1. PbSnAt4 (P2/m): r2SCAN+rVV10 volume 43.6 Å³ per atom
2. MgRhAgGa (F-43m): DFT-PBEsol volume 15.0 Å³ per atom
3. Sc2AgIn3 (Pmm2): DFT (r2SCAN) permittivity at 633 nm (ε1) 1.6, permittivity at 633 nm (ε2) 21
4. L12 Au3Cu, -1% biaxial strain parallel to (110): hybrid DFT (HSE06) lowest optical phonon at the zone centre (negative if imaginary) 82.55 cm⁻¹
5. MnTiSe3 (P2_1/m): r2SCAN+rVV10 magnon bandwidth 15 meV
6. BaPt2Si2 (C2/c): DFT (r2SCAN) plasma frequency 2.79 eV, rms Fermi velocity 4.60 ×10⁵ m/s, resistivity times mean free path 30.5 ×10⁻¹⁶ Ω m², lowest plasma frequency 2.37 eV, highest plasma frequency 3.03 eV, resistivity times mean free path along best axis 26.7 ×10⁻¹⁶ Ω m²
7. Cr3Ni3C2N2 (Cm): SevenNet-0 (machine-learned potential) (remark: doubtful: the cell and its end members may not have kept one structure) energy of mixing from Cr3CN and Ni3CN in the Cmcm structure -125.7 meV/atom
8. Tl3SO3F3 (R3): DFT (r2SCAN) formation energy -1.51 eV per atom